Within RPBE, the (0001) surface of BiNiPd2Te3 [P3m1] is found to have a RPBE-calculated oxygen adsorption energy ΔE_O* of 1.76 eV, a RPBE adsorption energy of OH of 1.10 eV and a ΔE(*O) − ΔE(*OH) (GGA-RPBE) of 0.65 eV.